Y4ZnGa3 (space group Pmm2) | r²SCAN | volume of the conventional unit cell: 191.1 Å³ | number of atoms in the cell: 8
Tl2PaSb2Se6 (space group C2/m) | r2SCAN+rVV10 | volume of the unit cell: 681.8 Å³ | number of formula units Z: 2
tetragonal BaO2 | r²SCAN | conventional cell volume: 99.54 Å³ | number of atoms in the cell: 6
Zr3Rh2AuAl3 (space group P-62m) | SCAN | conventional cell volume: 156.6 Å³ | number of atoms in the cell: 9 | volume per atom: 17.39 Å³